First-principles data

orthorhombic FeCoB (space group Fmmm, orthorhombic) by r²SCAN -> unit cell volume 213.2 Å³, number of atoms in the cell 24
tetragonal Sr4Bi2O (space group I4/mmm, tetragonal) by r2SCAN+rVV10 -> unit cell volume (Z = 2) 436.8 Å³, volume per atom 31.20 Å³
orthorhombic Sr4Rh3P (space group Pmm2, orthorhombic) by r2SCAN+rVV10 -> unit cell volume 212.2 Å³, number of formula units Z 1
Ni3Sn-type lanthanum trialuminide (space group P6_3/mmc, hexagonal) by AM05 -> unit cell volume 172.9 Å³, number of formula units Z 2